Computed values

VWAl (P3m1) | GGA-PBEsol | ΔEf -0.12 eV atom⁻¹